Calculations on monoclinic strontium bismuth fluoride (SrBiF7) (P21/m, No. 11) with r²SCAN yield a root-mean-square displacement of Sr along one axis at 298 K of 0.099 angstrom, a root-mean-square displacement of Bi along one axis at 298 K of 0.083 angstrom and a root-mean-square displacement of F along one axis at 298 K of 0.138 angstrom.
With r2SCAN+rVV10, we obtain for orthorhombic Nb4SiTe4 (Pbam, No. 55) a root-mean-square displacement of Nb along one axis at 298 K of 0.078 angstrom, a root-mean-square displacement of Si along one axis at 298 K of 0.075 angstrom and a root-mean-square displacement of Te along one axis at 298 K of 0.099 angstrom.
Calculations on monoclinic BaMg2Si2O7 (C2/c, No. 15) with r²SCAN yield a root-mean-square displacement of Ba along one axis at 298 K of 0.096 angstrom, a root-mean-square displacement of Mg along one axis at 298 K of 0.090 angstrom, a root-mean-square displacement of Si along one axis at 298 K of 0.074 angstrom and a root-mean-square displacement of O along one axis at 298 K of 0.101 angstrom.
Calculations on K2LiInBi2 (Ibam) with r2SCAN+rVV10 yield a root-mean-square displacement of K along one axis at 298 K of 0.161 angstrom, a root-mean-square displacement of Li along one axis at 298 K of 0.167 angstrom, a root-mean-square displacement of In along one axis at 298 K of 0.129 angstrom and a root-mean-square displacement of Bi along one axis at 298 K of 0.131 angstrom.
Calculations on monoclinic La4N2S3 (C2/m, No. 12) with r2SCAN+rVV10 yield a root-mean-square displacement of La along one axis at 298 K of 0.080 angstrom, a root-mean-square displacement of N along one axis at 298 K of 0.089 angstrom and a root-mean-square displacement of S along one axis at 298 K of 0.101 angstrom.
With r²SCAN, we obtain for tetragonal strontium magnesium iridium oxide (Sr2MgIrO6) (I4/m, No. 87) a root-mean-square displacement of Sr along one axis at 298 K of 0.087 angstrom, a root-mean-square displacement of Mg along one axis at 298 K of 0.068 angstrom, a root-mean-square displacement of Ir along one axis at 298 K of 0.053 angstrom and a root-mean-square displacement of O along one axis at 298 K of 0.098 angstrom.
With r²SCAN, we obtain for Ca3Si2P4 (P21/c) a root-mean-square displacement of Ca along one axis at 298 K of 0.095 angstrom, a root-mean-square displacement of Si along one axis at 298 K of 0.079 angstrom and a root-mean-square displacement of P along one axis at 298 K of 0.084 angstrom.
Calculations on monoclinic Ca2ZnPN (P21/m, No. 11) with r²SCAN yield a root-mean-square displacement of Ca along one axis at 298 K of 0.088 angstrom, a root-mean-square displacement of Zn along one axis at 298 K of 0.089 angstrom, a root-mean-square displacement of P along one axis at 298 K of 0.091 angstrom and a root-mean-square displacement of N along one axis at 298 K of 0.086 angstrom.
With r²SCAN, we obtain for Li8N2Se (I41md) a root-mean-square displacement of Li along one axis at 298 K of 0.131 angstrom, a root-mean-square displacement of N along one axis at 298 K of 0.086 angstrom and a root-mean-square displacement of Se along one axis at 298 K of 0.111 angstrom.
With r2SCAN+rVV10, we obtain for trigonal calcium bismuth selenide (Ca2Bi2Se5) (P-3m1, No. 164) a root-mean-square displacement of Ca along one axis at 298 K of 0.097 angstrom, a root-mean-square displacement of Bi along one axis at 298 K of 0.110 angstrom and a root-mean-square displacement of Se along one axis at 298 K of 0.099 angstrom.
With r²SCAN, we obtain for D022 titanium trialuminide a root-mean-square displacement of Ti along one axis at 298 K of 0.060 angstrom and a root-mean-square displacement of Al along one axis at 298 K of 0.075 angstrom.
With r2SCAN+rVV10, we obtain for triclinic Al2Si4O10(O2) (P-1, No. 2) a root-mean-square displacement of Al along one axis at 298 K of 0.071 angstrom, a root-mean-square displacement of Si along one axis at 298 K of 0.069 angstrom and a root-mean-square displacement of O along one axis at 298 K of 0.087 angstrom.
With r²SCAN, we obtain for olivine-type NaErGeO4 a root-mean-square displacement of Na along one axis at 298 K of 0.109 angstrom, a root-mean-square displacement of Er along one axis at 298 K of 0.068 angstrom, a root-mean-square displacement of Ge along one axis at 298 K of 0.069 angstrom and a root-mean-square displacement of O along one axis at 298 K of 0.087 angstrom.
With r²SCAN, we obtain for orthorhombic zinc manganese chromium sulfide (ZnMnCrS4) (Imma, No. 74) a root-mean-square displacement of Zn along one axis at 298 K of 0.095 angstrom, a root-mean-square displacement of Mn along one axis at 298 K of 0.087 angstrom, a root-mean-square displacement of Cr along one axis at 298 K of 0.079 angstrom and a root-mean-square displacement of S along one axis at 298 K of 0.088 angstrom.
Calculations on rhombohedral indium aluminum chromium oxide (InAlCr2O6) (R3, No. 146) with r2SCAN+U yield a root-mean-square displacement of In along one axis at 298 K of 0.059 angstrom, a root-mean-square displacement of Al along one axis at 298 K of 0.058 angstrom, a root-mean-square displacement of Cr along one axis at 298 K of 0.052 angstrom and a root-mean-square displacement of O along one axis at 298 K of 0.064 angstrom.
Calculations on nickel with r²SCAN yield a root-mean-square displacement of Ni along one axis at 298 K of 0.066 angstrom.
With r²SCAN, we obtain for monoclinic calcium rhodium zirconium oxide (Ca2RhZrO6) (P21/c, No. 14) a root-mean-square displacement of Ca along one axis at 298 K of 0.084 angstrom, a root-mean-square displacement of Rh along one axis at 298 K of 0.050 angstrom, a root-mean-square displacement of Zr along one axis at 298 K of 0.058 angstrom and a root-mean-square displacement of O along one axis at 298 K of 0.081 angstrom.